| compound | space group | method | result |
|---|---|---|---|
| Ba3RhC3N3 | P63/m | PBEsol | unit cell volume (20 atoms) 421.6 Å³ |
| ScTiRu | Pmmm | PBEsol | unit cell volume 198.2 Å³; number of atoms in the cell 12 |
| ordered Ge2.5Si0.5N4 | F-43m | revPBE | unit cell volume 562.1 Å³; number of atoms in the cell 56; volume per atom 10.04 Å³ |
| Co2Ni2CuRu2 | Pm | SevenNet-l3i5 (machine-learned potential) | unit cell volume 167.5 Å³; number of formula units Z 2 |
| Rb4CuCo2O7 | P-1 | r2SCAN+U | unit cell volume (14 atoms) 273.1 Å³; volume per atom 19.51 Å³ |
| SrPtSn2Si | I4mm | PBEsol | unit cell volume (Z = 2) 229.4 Å³; volume per atom 22.94 Å³ |
| Zn2Cd3SSe4 | Imm2 | PET-MAD-S 1.6 (machine-learned potential) | unit cell volume 511.1 Å³; number of formula units Z 2; volume per atom 25.55 Å³ |
| Rb8SiGeO8 | P1 | MACE-MPA-0 (machine-learned potential) | unit cell volume 387.6 Å³; number of formula units Z 1 |
| low-temperature GeS2 | Fdd2 | optB88-vdW | unit cell volume (72 atoms) 1854 Å³ |
| Ni5Al3 | Cmmm | PET-OMat-S (machine-learned potential) | unit cell volume (Z = 2) 185.8 Å³; volume per atom 11.61 Å³ |
| ordered Ta0.5Nb0.5RhPtZn | C222 | SevenNet-l3i5 (machine-learned potential) | unit cell volume 246.1 Å³; number of atoms in the cell 16; volume per atom 15.38 Å³ |
| Ag3BiTe4 | C2/m | r2SCAN+rVV10 | unit cell volume (Z = 2) 434.9 Å³ |